Computed values

amorphous aluminum-oxygen (40 at.% Al and 60 at.% O), H_{O} defect by HSE06 (remark: this method failed its lab check; a learned potential made the glass) => standard deviation of the (+1/0) charge transition level above the VBM across sites 0.51 eV, standard deviation of the (0/-1) charge transition level above the VBM across sites 0.37 eV, standard deviation of the (+1/-1) charge transition level above the VBM across sites 0.39 eV